Sc8C3O4N [R-3m] by r²SCAN -> elastic constant (C11) 377 GPa, elastic constant (C12) 91.0 GPa, elastic constant (C13) 84.2 GPa, elastic constant (C33) 358 GPa, elastic constant (C44) 127 GPa, elastic constant (C14) 12.2 GPa